| Compound | Symmetry | Theory | Volume of the conventional unit cell (Z = 2) [Å³] | Volume per atom [Å³] |
|---|---|---|---|---|
| Sr4LiAg3Te4F4 | I-42m, No. 121 | DFT-HSE06 | 727.6 | 22.74 |